DFT results

formula	symmetry	system	theory	computed energy gap [eV]	experimental value
fluorite-type AuGa2	-	-	r2SCAN	0.0	band gap = 0 eV (CaF2 type, a metal, no gap)
K2BaSnTe4	I-42m	-	HSE06	1.6	-
Cu3As	Pm-3n	-	HISS	0.0	-
Sr3MgSe2S2	P4mm	2 + 2 superlattice	DD-r²SCANH	3.6	-